Fe2Co3MnNi2 [Pmmm] | GGA-PBEsol | unit-cell volume 86.69 Å³ | number of formula units Z 1
C12H15NO [P21] | r2SCAN+rVV10 | unit cell volume (58 atoms) 485.5 Å³
Sb4AlN5 [I-4m2] | vdW-DF2 | cell volume (Z = 2) 364.8 Å³
Sn3Ti [P42/mnm] | r²SCAN | unit cell volume (16 atoms) 400.8 Å³
Al2Cu5Mn [P4/mmm] | r²SCAN | unit cell volume (8 atoms) 100.2 Å³
L10 FeNi | EAM (force field) | volume of the conventional unit cell (2 atoms) 22.67 Å³
V8Al [C2/m] | PET-MAD-S 1.6 (machine-learned potential) | conventional cell volume 247.6 Å³ | number of formula units Z 2 | volume per atom 13.76 Å³
double perovskite ScBa2SbO6 | r²SCAN | unit cell volume 555.7 Å³ | number of atoms in the cell 40 | volume per atom 13.89 Å³
BaSi2O2N2 [Cmc21] | r2SCAN+rVV10 | cell volume 366.8 Å³ | number of formula units Z 4
pyrochlore Sn2La2O7 | r²SCAN | cell volume 1235 Å³ | number of formula units Z 8
CuCoW [I4mm] | r2SCAN+rVV10 | unit cell volume 73.77 Å³ | number of atoms in the cell 6
Cs2P2S5O [Imm2] | MACE-MPA-0+D3(BJ) (machine-learned potential) | unit cell volume 587.2 Å³ | number of atoms in the cell 20
omeiite (OsAs2) [Pnnm] | PET-OMAD-S+D3(BJ) (machine-learned potential) | cell volume 98.31 Å³ | number of atoms in the cell 6
RuPt5Ge2Si [Pm] | GGA-PBE | unit-cell volume (9 atoms) 139.6 Å³ | volume per atom 15.51 Å³
NbCsI6 [F-43m] | r2SCAN+rVV10 | volume of the unit cell 1471 Å³ | number of formula units Z 4
GaIn3Te2Se2 [C2] | AM05 | unit cell volume 464.0 Å³ | number of formula units Z 2